DFT results

| formula | space group | functional | remark | magnetic moment per formula unit [μB] |
|---|---|---|---|---|
| tetragonal Sr₂RuCrO₆ | I4/m | DFT (r2SCAN) | - | 0.00 |
| monoclinic TlCuMnF₆ | C2/c | DFT (r2SCAN) | the magnetic order is undecided | 0.00 |